Task: estimate the PBEsol result for α-CsCl (space group Pm-3m) (at 1.5 GPa).
Answer: shear modulus (VRH average) 14.60 GPa, Young's modulus (Voigt–Reuss–Hill average) 36.95 GPa, elastic constant C$_{11}$ 46.21 GPa, elastic constant C$_{12}$ 16.28 GPa and elastic constant C$_{44}$ 14.36 GPa
In the lab, CsCl (CsCl structure, Pm-3m) at ambient pressure shows a C11 of 36.8 GPa (298 K, adiabatic) and a C44 of 8 GPa (single crystal, 298 K, adiabatic, ultrasonic). In the lab, CsCl (CsCl type, Pm-3m) at ambient pressure shows a C12 of 8.82 GPa (single crystal, 298 K). In the lab, CsCl (Pm-3m) at ambient pressure shows a shear modulus of 10 GPa and a Young's modulus of 25 GPa.

Task: estimate the GFN1-xTB (tight binding) result for Sn$_2$Ge$_3$Si$_3$ (space group Cm).
Answer: shear modulus (VRH average) 27.44 GPa, Young's modulus (Voigt–Reuss–Hill average) 72.98 GPa, Hill-averaged Poisson ratio 0.330 and H$_V$ (empirical estimate) 4.144 GPa

Q: What does PET-OMAD-S (machine-learned potential) give for damiaoite (In$_2$Pt)?
A: The shear modulus (VRH average) is 26.67 GPa, the Young's modulus (Voigt–Reuss–Hill average) is 73.40 GPa, the elastic constant C$_{11}$ is 131.5 GPa, the elastic constant C$_{12}$ is 82.11 GPa, the elastic constant C$_{44}$ is 28.09 GPa and the Hill-averaged Poisson ratio is 0.376.

Q: What does PBEsol give for Zn$_2$STe (space group P3m1) ((0001) in-plane biaxial strain of +3%)?
A: The shear modulus (VRH average) is 24.99 GPa, the Young's modulus (Voigt–Reuss–Hill average) is 64.23 GPa, the elastic constant C$_{11}$ is 80.50 GPa, the elastic constant C$_{12}$ is 33.43 GPa and the elastic constant C$_{13}$ is 29.21 GPa.

Task: estimate the PBEsol result for antifluorite sodium monosulfide.
Answer: shear modulus (VRH average) 18.32 GPa, Young's modulus (Voigt–Reuss–Hill average) 45.52 GPa, elastic constant C$_{11}$ 55.27 GPa, elastic constant C$_{12}$ 16.56 GPa and elastic constant C$_{44}$ 17.66 GPa
In the lab, it shows a C11 of 81.4 GPa (antifluorite), a C12 of 33.4 GPa (antifluorite) and a C44 of 21.3 GPa (antifluorite).

Task: estimate the PET-OMAD-S (machine-learned potential) result for RuTi (space group R$\bar{3}$m).
Answer: shear modulus (VRH average) 103.1 GPa, Young's modulus (Voigt–Reuss–Hill average) 265.0 GPa, elastic constant C$_{11}$ 396.4 GPa, elastic constant C$_{12}$ 110.9 GPa, elastic constant C$_{44}$ 82.68 GPa and highest Γ-point phonon frequency of the simulation cell 268.5 cm⁻¹

Q: What does SevenNet-0 (machine-learned potential) give for Al5Cu2Ni3 (space group C2/m)?
A: The shear modulus (VRH average) is 37.44 GPa, the Young's modulus (Voigt–Reuss–Hill average) is 102.1 GPa, the highest Γ-point phonon frequency of the simulation cell is 343.9 cm⁻¹, the ΔH$_{mix}$ relative to AlCu (C2/m) and AlNi (C2/m) is -21.71 meV atom⁻¹, the Hill-averaged Poisson ratio is 0.363 and the speed of sound (longitudinal, polycrystalline) is 5.636 km/s.

Task: estimate the MACE-MPA-0 (machine-learned potential) result for Al$_2$CuTi (space group P4/mmm).
Answer: shear modulus (VRH average) 78.06 GPa, Young's modulus (Voigt–Reuss–Hill average) 194.5 GPa, elastic constant C$_{11}$ 199.7 GPa, elastic constant C$_{12}$ 79.40 GPa, elastic constant C$_{13}$ 99.75 GPa and elastic constant C$_{33}$ 189.5 GPa

Q: What does PBEsol give for HgCd$_2$SeTe$_2$ (space group I$\bar{4}$m2)?
A: The shear modulus (VRH average) is 14.33 GPa, the Young's modulus (Voigt–Reuss–Hill average) is 38.86 GPa, the elastic constant C$_{11}$ is 69.09 GPa, the elastic constant C$_{12}$ is 27.91 GPa, the elastic constant C$_{13}$ is 39.01 GPa and the elastic constant C$_{33}$ is 54.11 GPa.

Q: What does PBEsol give for Nowotny–Juza CdLiAs?
A: The shear modulus (VRH average) is 32.48 GPa, the Young's modulus (Voigt–Reuss–Hill average) is 80.89 GPa, the elastic constant C$_{11}$ is 89.71 GPa, the elastic constant C$_{12}$ is 34.48 GPa, the elastic constant C$_{44}$ is 36.20 GPa and the highest Γ-point phonon frequency of the simulation cell is 311.9 cm⁻¹.

Q: What does PBEsol give for AlGaN$_2$ (space group R$\bar{3}$m) (-0.8% [0001] uniaxial strain)?
A: The shear modulus (VRH average) is 184.2 GPa, the Young's modulus (Voigt–Reuss–Hill average) is 445.4 GPa, the elastic constant C$_{11}$ is 552.3 GPa, the elastic constant C$_{12}$ is 123.1 GPa and the elastic constant C$_{13}$ is 87.27 GPa.

Q: What does PET-OMAD-S (machine-learned potential) give for Nowotny–Juza lithium zinc nitride?
A: The shear modulus (VRH average) is 92.34 GPa, the Young's modulus (Voigt–Reuss–Hill average) is 221.6 GPa, the elastic constant C$_{11}$ is 285.3 GPa, the elastic constant C$_{12}$ is 41.92 GPa, the elastic constant C$_{44}$ is 76.69 GPa and the highest Γ-point phonon frequency of the simulation cell is 534.2 cm⁻¹.

Q: What does BLYP give for YKO$_2$ (space group R$\bar{3}$m)?
A: The shear modulus (VRH average) is 49.76 GPa, the Young's modulus (Voigt–Reuss–Hill average) is 123.0 GPa, the elastic constant C$_{11}$ is 183.2 GPa, the elastic constant C$_{12}$ is 49.38 GPa and the elastic constant C$_{13}$ is 27.92 GPa.

Task: estimate the PET-OMAD-S (machine-learned potential) result for ZrCo$_2$Si$_2$ (space group I4/mmm).
Answer: shear modulus (VRH average) 106.7 GPa, Young's modulus (Voigt–Reuss–Hill average) 267.8 GPa, elastic constant C$_{11}$ 292.4 GPa, elastic constant C$_{12}$ 127.1 GPa, elastic constant C$_{13}$ 119.3 GPa and elastic constant C$_{33}$ 322.5 GPa

Q: What does MACE-MPA-0 (machine-learned potential) give for HfTi$_2$ZrN$_4$ (space group P4mm)?
A: The shear modulus (VRH average) is 131.5 GPa, the Young's modulus (Voigt–Reuss–Hill average) is 337.7 GPa, the elastic constant C$_{11}$ is 444.5 GPa, the elastic constant C$_{12}$ is 207.0 GPa, the elastic constant C$_{13}$ is 142.9 GPa and the elastic constant C$_{33}$ is 469.1 GPa.

Task: estimate the PET-OMAD-S (machine-learned potential) result for 3R-CuLaO$_2$.
Answer: shear modulus (VRH average) 17.41 GPa, Young's modulus (Voigt–Reuss–Hill average) 49.72 GPa, elastic constant C$_{11}$ 147.3 GPa, elastic constant C$_{12}$ 108.0 GPa, elastic constant C$_{13}$ 83.90 GPa and elastic constant C$_{33}$ 190.5 GPa